Within r2SCAN+rVV10, C8H7N3O3 (space group Cc) is found to have an avg. Bader charge (C) of 0.27 e, an avg. Bader charge (H) of 0.16 e, an avg. Bader charge (O) of -0.73 e and an avg. Bader charge (N) of -0.36 e.
Within r²SCAN, Sn_{Ge} in Co7Ge6Zr4 (space group Im-3m) (1 out of 12) is found to have a density of states N(E) averaged over approximately EF ± 0.4 eV of 0.539 states/eV per atom.
Within r²SCAN, V5Mo4Mn (space group P4/mmm) is found to have a V 3d PDOS per atom integrated over occupied states of 3.9, a DOS-weighted average of E − EF over occupied V 3d states of -1.67 eV, a Mo 4d PDOS per atom integrated over occupied states of 5.4, a DOS-weighted average of E − EF over occupied Mo 4d states of -2.19 eV, a Mn 3d PDOS per atom integrated over occupied states of 5.7 and a DOS-weighted average of E − EF over occupied Mn 3d states of -2.36 eV.
Os4ReZr5 (space group R-3m) was studied in r²SCAN, where its electrical resistivity due to phonon scattering at 300 K in the direction of highest conductivity, calculated with r²SCAN equals 3.13 μΩ·cm, its ratio of the largest to the smallest principal resistivity calculated with r2SCAN equals 1.12, its phonon contribution to the electrical resistivity at 77 K (Ziman formula) equals 0.47 μΩ·cm, its r2SCAN phonon-limited TCR at 300 K equals 0.366 % per K, its r2SCAN Drude scattering time τ at 300 K equals 52.6 fs and its r2SCAN plasma frequency equals 5.36 eV.
TiTaB (space group Cmcm) was studied in r²SCAN, where its electric field gradient (EFG) Vzz at titanium nuclei equals -1.13 ×10²¹ V/m², its electric field gradient asymmetry η at the titanium nucleus equals 0.87, its magnitude of CQ(Ti) equals 6.73 MHz, its frequency of the uppermost Ti NQR line equals 1.33 MHz, its electric field gradient (EFG) Vzz at tantalum nuclei equals 3.43 ×10²¹ V/m² and its electric field gradient asymmetry η at the tantalum nucleus equals 0.70.
Within r²SCAN, Cu4La3O2P4 (space group I4/mmm) is found to have a P 3p PDOS per atom integrated over occupied states of 3.9, a DOS-weighted average of E − EF over occupied P 3p states of -3.53 eV, an O 2p PDOS per atom integrated over occupied states of 4.7 and a DOS-weighted average of E − EF over occupied O 2p states of -3.36 eV.
La2Zn5Ge (space group Cmcm) was studied in r²SCAN, where its shear modulus μ equals 44.7 GPa, its modulus of elasticity equals 112 GPa, its Poisson's ratio σ equals 0.25, its mass per unit volume equals 6.88 g/cm³, its bulk modulus −V(∂P/∂V) equals 74.9 GPa and its universal elastic anisotropy index equals 0.23.
Within r²SCAN, AuLa2Mg4Pt (space group Amm2) is found to have a density of states at the Fermi level of 0.50 per eV per atom.
Within PET-OMat-S (machine-learned potential), Cd2Th(10-11) surface (space group P6/mmm) (13.3 Å thin film) is found to have a surface energy of 0.8 J m-2.
Within HSE06, marcasite-type NiSe2 is found to have a calculated band-gap energy of 1.6 eV.
Au3Sr2 (space group Immm) was studied in r²SCAN, where its density of states at the Fermi level equals 0.41 per eV per atom.
A neutral Mo vacancy (site 2 of 8) in WMo9Ge4Si2 (space group P1) (32-atom cell, from the pure elements) was studied in HSE06 (remark: doubtful: it includes the strain energy of another functional's geometry), where its E_f equals 1.3 eV.
Within r²SCAN, As2OSi2 (space group Cmc21) is found to have a cell volume per atom of 20 Å³/atom.
Fe6PtRh (space group P4/mmm) was studied in r²SCAN, where its plasma frequency equals 5.51 eV, its Fermi-surface rms average of vF equals 5.31 ×10⁵ m/s, its resistivity–mean free path product (ρλ) equals 11.5 ×10⁻¹⁶ Ω m², its plasma frequency along the direction where it is lowest equals 5.42 eV, its largest principal plasma frequency equals 5.68 eV and its electrical resistivity times electron mean free path (ρ·λ) for transport along the best axis equals 9.39 ×10⁻¹⁶ Ω m².
A random alloy of Ni0.5Co0.5Al (space group Pm-3m) was studied in r²SCAN, where its ⟨dNN(Ni–Al)⟩ equals 2.48 angstrom and its ⟨dNN(Co–Al)⟩ equals 2.47 angstrom.
Within r2SCAN+rVV10, As6Cs3PaU2 (space group C2/m) is found to have a magnitude of the U spin magnetic moment with spin-orbit coupling of 1.48 μB.
Within r2SCAN+U, Fe13O30Ti7 (space group P1) is found to have a mass per unit volume of 4.90 g/cm³ and an E_hull (compound itself excluded from the hull) of 28 meV per atom.
MgSe (space group P63/m) was studied in r2SCAN+rVV10, where its nearest-neighbour Mg–Se distance equals 2.53 angstrom.
the LaIn0.25Al0.75O3–AgTaO3 heterointerface (substrate: LaIn0.25Al0.75O3(001)) was studied in a dielectric-dependent hybrid+SOC, where its Ev(LaAl0.75In0.25O3) - Ev(AgTaO3) equals -0.744 eV, its calculated Eg(LaAl0.75In0.25O3) equals 6.290 eV and its calculated Eg(AgTaO3) equals 3.240 eV.
NbSe4V2 (space group C2/m) was studied in r²SCAN, where its E_above_hull equals 104 meV per atom, its atomization energy per atom equals 4.67 eV atom⁻¹ and its mass per unit volume equals 6.00 g/cm³.
Within r²SCAN, BaRh2Si9 (space group C2/c) is found to have a calculated lowest direct bandgap of 0.30 eV.
Within r2SCAN+rVV10, the Hf2S(0001) (P63/mmc)/LaMg3(111) (Fm-3m) interface is found to have an ideal work of separation of 2.47 J m-2, a shortest distance across the interface of 2.55 angstrom and a ΔΦ (Hf2S relative to LaMg3) of 2.60 eV.
Within r2SCAN+U shifted to the HSE06 gap, Li3Co(CO3)(PO4) (space group P21/m) is found to have a threshold energy for direct absorption of 1 per micrometer of 5.81 eV, a calculated optical absorption onset relative to Eg of 0.94 eV, a threshold energy for direct absorption of 10 per micrometer of 6.52 eV, a direct-transition absorption coefficient α(589 nm) of 0.00 per μm and a theoretical maximum power conversion efficiency of a 0.5 μm thick solar cell from direct absorption of 0.0 %.
AlB2-type LuB2 (space group P6/mmm) was studied in PBEsol, where its E_f equals -0.8 eV atom⁻¹.
F2LiMn3S4 (space group P-3m1) was studied in r2SCAN+rVV10, where its ε2 at 3 eV excluding the intraband (Drude) term equals 4.9 and its ε2 at 5 eV excluding the intraband (Drude) term equals 4.1.
Within r²SCAN, V_{La}⁰ in BiLaO4 (space group P21/c) (La-rich) is found to have an E_f of 13.9 eV.
NaAlSb4 (space group Pnma) (temperature: 600, bands: hse06, carriers: electrons, doping: 19) was studied in strained cells' stresses (r2SCAN+rVV10), where its longitudinal modulus M passed to AMSET equals 48 GPa.
Ba2Ca2OSb2 (space group I4/mmm) was studied in r2SCAN+SOC (remark: The undoped crystal's own electrons and holes change the coefficient by 10 μV/K or more up to 10¹⁸ per cm³ at 600 K and up to 10¹⁹ at 900 K, and the second set's often at heavier doping and lower temperature too. Those values hang on the gap, and on giving electrons and holes the same relaxation time. r2SCAN usually makes a gap too narrow. HSE06 gives these bands a gap of 0.72 eV), where its intrinsic carrier density at 300 K equals 2e+14 cm^-3, its intrinsic carrier density at 600 K equals 9.8e+16 cm^-3 and its intrinsic carrier density at 900 K equals 1.1e+18 cm^-3.
Within r2SCAN+rVV10, Bi4MgPd3Sr2 (space group P-4m2) (remark: doubtful: it includes the strain energy of another functional's geometry) is found to have an E_f of -0.6 eV atom⁻¹.
AuBaS3Sc (space group Cmcm) was studied in PET-MAD-S 1.6 (machine-learned potential), where its cell volume per atom equals 23 Å³/atom.
Within HSE06+SOC, the GaSb–Ga0.8125Al0.1875Sb heterointerface (substrate: GaSb(110)) is found to have an Ec(Al0.1875Ga0.8125Sb) - Ec(GaSb) of 0.133 eV, an Ev(GaSb) - Ev(Al0.1875Ga0.8125Sb) of 0.076 eV, a calculated Eg(GaSb) of 0.593 eV and a calculated Eg(Al0.1875Ga0.8125Sb) of 0.802 eV.
Within MACE-MPA-0 (machine-learned potential), Cu2MnNi2Pd4 (space group Imm2) is found to have an E_f of -0.1 eV atom⁻¹.